Computed values

CoFeNb₁₀ [I4/mmm] was studied in DFT (r2SCAN) (remark: another spin order may be lower), where its magnetic moment per formula unit equals 1.6 μB. Mg3ZnSe4 [Pmn21] was studied in hybrid DFT (HSE06), where its magnetic moment per formula unit equals 0.00 μB. Cs2PuCl6 [P-3m1] was studied in r2SCAN+rVV10, where its magnetic moment per formula unit equals 4.00 μB. Os₂Lu₂O₇ [Fd3̄m] was studied in DFT (LDA) (remark: other calculations of this phase find no net moment), where its magnetic moment per formula unit equals 0.68 μB. BaCl₂O₄ [Pmn2₁] was studied in DFT (r2SCAN), where its magnetic moment per formula unit equals 0.00 μB. NaCsI₂ [Pna2₁] was studied in DFT-PBE, where its magnetic moment per formula unit equals 0.00 μB. Within r2SCAN+rVV10, C₁₄H₁₄MnN₁₀ [P1̄] is found to have a magnetic moment per formula unit of 0.00 μB. Sn₂Pt₂MnLi [P4̄m2] was studied in r2SCAN+rVV10 (remark: another spin order may be lower), where its magnetic moment per formula unit equals 4.00 μB. AlLa₅Si₂O₁₃ [Pm] was studied in DFT (r2SCAN), where its magnetic moment per formula unit equals 0.00 μB. Zn₂PdSc [Cmcm] was studied in DFT (r2SCAN), where its magnetic moment per formula unit equals 0.00 μB. Within hybrid DFT (HSE06), BeCu₂SiSe₄ [I4̄] is found to have a magnetic moment per formula unit of 0.00 μB. W₂V₂O₉ [R3̄c] was studied in hybrid DFT (HSE06), where its magnetic moment per formula unit equals 0.00 μB. ZnRuCa₂O₆ [I4/m] was studied in WC (remark: another spin order may be lower), where its magnetic moment per formula unit equals 1.99 μB. antiperovskite InCo₃N was studied in PBEsol+SOC, where its magnetic moment per formula unit equals 2.67 μB. Within r2SCAN+SOC, YMn2Pb2 [I4/mmm] (remark: not the ground state) is found to have a magnetic moment per formula unit of 8.02 μB. Within DFT-PBEsol, GaCo₅Fe₂ [P4/mmm] is found to have a magnetic moment per formula unit of 12.77 μB. Rb2Cd3ZnF12 [R-3m] was studied in DFT (r2SCAN), where its magnetic moment per formula unit equals 2.00 μB. Ga₂Pt₃GeSi₃ [Imm2] was studied in DFT (r2SCAN), where its magnetic moment per formula unit equals 0.00 μB. Within MVS, Pd₄Cr [I4/m] (remark: not the ground state) is found to have a magnetic moment per formula unit of 3.63 μB. Ca7Ga3N2 [Cmmm] was studied in DFT (r2SCAN), where its magnetic moment per formula unit equals 0.00 μB. ZrScC₂ [R3̄m] was studied in DFT (r2SCAN), where its magnetic moment per formula unit equals 0.00 μB. MoCu₂O₄ [P4/nbm] was studied in hybrid DFT (HSE06), where its magnetic moment per formula unit equals 0.00 μB. Within r2SCAN+rVV10, TcSn₇GaAg₁₅Se₈S₁₆ [P1] is found to have a magnetic moment per formula unit of 0.00 μB. CsPd2AuSe4 [Cmmm] was studied in r2SCAN+rVV10, where its magnetic moment per formula unit equals 0.00 μB.